Calculations on WCoCl7 (P4_2/mmc) with r2SCAN+rVV10 yield a total magnetic moment of 0.00 μB per formula unit. With r2SCAN+rVV10, we obtain for Cu3Sr2LiSe4 (Pmc2_1) a total magnetic moment of 0.00 μB per formula unit. Calculations on SiO2 (P-42_1m) with DFT-r2SCAN yield a total magnetic moment of 0.00 μB per formula unit. With r2SCAN+U, we obtain for Cr2LuO7 (P1) (remark: the magnetic order is undecided) a total magnetic moment of 1.0 μB per formula unit.